With DFT (PBE), we obtain for B2 AgSc [#221] a unit cell volume (2 atoms) of 40.62 Å³ and a volume per atom of 20.31 Å³.
Calculations on La3RhZn3Sn2 [P-62m] with DFT (r2SCAN) yield a unit cell volume (9 atoms) of 217.1 Å³.
With HISS, we obtain for N2Ti3Zr [#38] a unit cell volume of 155.0 Å³ and a number of formula units Z of 2.
With PET-OMat-S (machine-learned potential), we obtain for rock-salt mercuric selenide [#225] a unit cell volume (Z = 4) of 196.2 Å³ and a volume per atom of 24.52 Å³.
With r2SCAN+D3(BJ)-ATM, we obtain for AgAuBeGeO4 [#82] a unit cell volume of 188.7 Å³ and a number of formula units Z of 2.
Calculations on CdCsSe3Y [#63] with r2SCAN+rVV10 yield a unit cell volume of 746.4 Å³, a number of formula units Z of 4 and a volume per atom of 31.10 Å³.
Calculations on Bi2NiO12Sr2Te2 [#148] with hybrid DFT (HSE06) yield a unit cell volume (hexagonal axes, 57 atoms) of 733.9 Å³.
With revTPSS, we obtain for CsErSe3Zn [#63] a unit cell volume (Z = 4) of 715.9 Å³ and a volume per atom of 29.83 Å³.
With OFR2, we obtain for ZrCoSi [P4/nmm] a unit cell volume (6 atoms) of 88.19 Å³.
Calculations on Ru2Si [#62] with SevenNet-l3i5 (machine-learned potential) yield a unit cell volume (Z = 4) of 159.9 Å³ and a volume per atom of 13.32 Å³.
With MS-B86bl, we obtain for AgAl8CuW2 [#149] a unit cell volume (12 atoms) of 184.4 Å³ and a volume per atom of 15.37 Å³.
Calculations on Al2S3 [R-3c] with rSCAN yield a unit cell volume (hexagonal axes, 30 atoms) of 513.2 Å³.
Calculations on AlZr3 [#221] with MACE-MPA-0 (machine-learned potential) yield a unit cell volume of 83.97 Å³ and a number of atoms in the cell of 4.
With r2SCAN+SOC, we obtain for MoRh6Sn [#123] a unit cell volume of 116.3 Å³ and a number of formula units Z of 1.
Calculations on Cr5Lu7O18 [#11] with r2SCAN+U yield a unit cell volume (60 atoms) of 661.8 Å³ and a volume per atom of 11.03 Å³.
With DFT (PBEsol), we obtain for BeSe4Zn3 [#121] a unit cell volume (16 atoms) of 334.3 Å³.
Calculations on C2NY6 [#12] with DFT (r2SCAN) yield a unit cell volume (18 atoms) of 402.7 Å³.
Calculations on Nb3Se4 [#176] with r2SCAN+SOC yield a unit cell volume (14 atoms) of 308.5 Å³.
Calculations on InAl5N6 [R3] with DFT (r2SCAN) yield a unit cell volume (hexagonal axes, 36 atoms) of 401.5 Å³.
Calculations on CuRuSc2 [#225] with DFT (r2SCAN) yield a unit cell volume of 264.5 Å³, a number of atoms in the cell of 16 and a volume per atom of 16.53 Å³.
Calculations on Ge2RuW [#225] with DFT (PBEsol) yield a unit cell volume (16 atoms) of 228.5 Å³.
Calculations on AsGa2In2Sb3 [#166] with optPBE-vdW yield a unit cell volume (hexagonal axes) of 624.5 Å³ and a number of atoms in the cell of 24.
With MACE-MPA-0+D3(BJ) (machine-learned potential), we obtain for AsBiOS2 [#129] a unit cell volume (Z = 2) of 187.5 Å³.
Calculations on CdMg4Te5 [#160] with MACE-MPA-0 (machine-learned potential) yield a unit cell volume (hexagonal axes) of 1044 Å³ and a number of formula units Z of 3.
Calculations on carborundum [#166] with DFT (LDA) yield a unit cell volume (hexagonal axes, 12 atoms) of 129.0 Å³ and a volume per atom of 10.75 Å³.
With DFT (r2SCAN), we obtain for As2La8SSeTe4 [#12] a unit cell volume of 999.6 Å³, a number of formula units Z of 2 and a volume per atom of 31.24 Å³.
Calculations on Mg2Zn2S3Se [R3m] with hybrid DFT (HSE06) yield a unit cell volume (hexagonal axes, 24 atoms) of 530.7 Å³.
With PET-OMat-S (machine-learned potential), we obtain for Fe2InY2 [#65] a unit cell volume (10 atoms) of 209.8 Å³.
Calculations on CdI6Mg2 [#12] with PET-OMat-S+D3(BJ) (machine-learned potential) yield a unit cell volume of 618.7 Å³, a number of atoms in the cell of 18 and a volume per atom of 34.37 Å³.
Calculations on inverse Heusler Fe2NiSi with PET-OMat-S (machine-learned potential) yield a unit cell volume of 178.9 Å³, a number of atoms in the cell of 16 and a volume per atom of 11.18 Å³.
With BEEF-vdW, we obtain for Bi4La3Y [#65] a unit cell volume of 581.2 Å³ and a number of formula units Z of 2.
Calculations on Zr2CrN [P63/mmc] with DFT (PBEsol) (remark: not the ground state) yield a unit cell volume (Z = 2) of 121.0 Å³.